Simulation summary

NaLi8NSe3 (space group Pm-3m) by DFT-HSE06 → calculated band gap 3.18 eV
Al2CoIr (space group P4/mmm, no. 123), (110) surface plane, thickness t = 8.3 Å by DFT-r2SCAN → calculated band gap 0.00 eV
1T-HfS2 (space group P-3m1, no. 164) by DD-RSH-CAM → calculated band gap 1.85 eV [measured: band gap = 1.9 eV]
Ti4Zr3HfAs4 (space group Amm2, no. 38) by DFT-HSE06 → calculated band gap 0.00 eV
Mg2Cd2Te3Se (space group P-4m2) by DD-r²SCANH with spin-orbit coupling → calculated band gap 2.29 eV
Ir3MnSr2Ge4 (space group P-4m2, no. 115) by DFT-r2SCAN → calculated band gap 0.00 eV
RuTa (space group Cmmm, no. 65) by DFT-HSE06 → calculated band gap 0.00 eV
PtSiS3 (space group C2/m) by SCAN+rVV10 → calculated band gap 1.93 eV
Sr2GeF8 (space group C2/m, no. 12) by DFT-HSE06 → calculated band gap 7.71 eV
Na6MnSe4 (space group P63mc) by DFT-HSE06 → calculated band gap 2.62 eV
ZnBeO2 (space group Pna21) by DFT-HSE06 → calculated band gap 4.78 eV
VSnHf2Se8 (space group P3m1, no. 156) by DFT (LDA) → calculated band gap 0.00 eV
BiBa7Te5 (space group Cmcm, no. 63) by DFT-HSE06 → calculated band gap 0.00 eV
Bi3AuNi (space group P21/m, no. 11), under +4.5% shear between [010] and [001] by HISS → calculated band gap 0.00 eV
MnPt6Ni5 (space group Immm) by DFT-r2SCAN → calculated band gap 0.00 eV
Cs2LiAlBi2 (space group Ibam) by DFT-HSE06 → calculated band gap 1.30 eV